Calculated properties

NaMn2F6 (space group Pc) was studied in r2SCAN+U, where its cell volume equals 236.0 Å³ and its number of formula units Z equals 2.
Within DFT-HSE06, Ge4TeSeS4 (space group No. 1) (remark: doubtful: it relaxed to a cell whose proportions differ from the given one's by over 8%) is found to have a unit cell volume of 349.2 Å³ and a number of atoms in the cell of 10.
Within r2SCAN+rVV10, W3Pb (space group No. 223) is found to have a volume of the conventional unit cell of 136.1 Å³, a number of formula units Z of 2 and a volume per atom of 17.01 Å³.
Within DFT-PBEsol, CdHgMgTe3 (space group Imm2) (remark: doubtful: it relaxed to a cell whose proportions differ from the given one's by over 8%) is found to have a volume of the conventional unit cell of 408.7 Å³, a number of atoms in the cell of 12 and a volume per atom of 34.06 Å³.
Ti3MnPd4 (space group No. 123) was studied in DFT-r2SCAN, where its unit cell volume equals 118.3 Å³ and its number of atoms in the cell equals 8.
Within EAM (force field), Ta7Fe6 (space group R-3m) is found to have a cell volume (hexagonal axes, Z = 3) of 563.5 Å³.
Within TPSS, CuAsF4 (space group No. 166) is found to have a conventional cell volume (hexagonal axes) of 219.2 Å³ and a number of formula units Z of 3.
Mn3Pt4Al (space group No. 123) was studied in DFT-r2SCAN, where its volume of the unit cell (8 atoms) equals 116.9 Å³ and its volume per atom equals 14.61 Å³.
Co2AlB2 (space group Cmmm) was studied in DFT-r2SCAN, where its unit-cell volume (Z = 2) equals 88.40 Å³.
Ga2BiSbO8 (space group Cmmm) was studied in MACE-MPA-0 (machine-learned potential), where its conventional cell volume (Z = 2) equals 283.1 Å³.
SrMg2Y (space group No. 225) was studied in WC, where its volume of the unit cell (Z = 4) equals 484.5 Å³.
Within DFT-PBE, Mg3Sn2O5 (space group No. 139) is found to have a volume of the conventional unit cell of 302.1 Å³, a number of formula units Z of 2 and a volume per atom of 15.11 Å³.
Within OFR2, TiNbPt6 (space group P4/mmm) is found to have a unit cell volume (Z = 1) of 121.7 Å³.
YScAl3N5 (space group No. 8) was studied in DFT-PBEsol, where its unit cell volume equals 207.8 Å³ and its number of formula units Z equals 2.
alpha-LiBi was studied in DFT (LDA), where its unit cell volume (2 atoms) equals 44.56 Å³ and its volume per atom equals 22.28 Å³.
Within DFT-r2SCAN, Pb3SnS4 (space group No. 166) is found to have a cell volume V (hexagonal axes, 24 atoms) of 627.1 Å³ and a volume per atom of 26.13 Å³.
Within DFT-PBEsol, antifluorite potassium hexachlororhenate(IV) is found to have a unit cell volume (36 atoms) of 926.4 Å³.
Within DFT-r2SCAN, V4AlC2P (space group No. 187) is found to have a unit-cell volume of 91.68 Å³, a number of atoms in the cell of 8 and a volume per atom of 11.46 Å³.
Within DFT-r2SCAN, V6GeSi (space group Pm-3) is found to have a conventional cell volume of 104.2 Å³ and a number of atoms in the cell of 8.
Within WC, hcp titanium is found to have a cell volume (2 atoms) of 33.50 Å³ and a volume per atom of 16.75 Å³.
Cu2NiSiO5 (space group No. 15) was studied in r2SCAN+U, where its volume of the conventional unit cell equals 378.7 Å³ and its number of atoms in the cell equals 36.
Within DFT-r2SCAN, Ag2CuO2 (space group No. 71) is found to have a cell volume V of 128.8 Å³ and a number of atoms in the cell of 10.
LuIn3 (space group No. 221) was studied in DFT (LDA), where its volume of the conventional unit cell equals 89.19 Å³ and its number of formula units Z equals 1.
Within DFT-r2SCAN, CaF2-type platinum dialuminide is found to have a unit cell volume (12 atoms) of 206.9 Å³ and a volume per atom of 17.24 Å³.